DFT results

According to EAM (force field), TiTaAg2 in P-6m2 has a V/N of 17.7 Å^3/atom.

According to PET-OMAD-S (machine-learned potential), AuCu3-type YSn3 in Pm-3m has a lowest zone-center optical phonon frequency (negative if imaginary) of 72.05 cm^-1.

At the r²SCAN level, PbLaO₂Cl in C2/m shows a computed E_g (direct) of 3.52 eV.

According to r²SCAN, Nd2WO6 in P212121 has an electronic part of the relative permittivity (ε_el) of 4.36, a lowest zone-center optical phonon frequency of 61 cm^-1, a highest zone-centre vibrational frequency including the LO shift of 834 cm^-1 and an average frequency of the IR-active modes of 187 cm^-1.

According to PET-MAD-S 1.6 (machine-learned potential), WRu₁₁ in R32 has a lowest zone-center optical phonon frequency (negative if imaginary) of 105.0 cm^-1.

At the r²SCAN, harmonic level, Li9BN4 in P2/m shows a r2SCAN wavenumber of the lowest Γ-point optical phonon (negative when imaginary) of 125 cm^-1, a r2SCAN wavenumber of the highest optical mode at Γ excluding the non-analytical term of 1693 cm^-1, a minimum r2SCAN phonon frequency at cell-doubling zone-boundary points (negative if imaginary) of -76 cm^-1, a r²SCAN minimum phonon frequency (negative if imaginary, otherwise set to 0) of -76 cm^-1 and a maximum phonon wavenumber at the r2SCAN level of 1737 cm^-1.

According to rev-vdW-DF2, a two-dimensional crystal of SnPtS₂Se₂ in Pm (2-layer) has a cleavage energy E_cl of 0.42 J/m^2.

At the GGA-PBEsol level, NbWMo₂ in Fm3̄m shows a bulk modulus K of 268 GPa.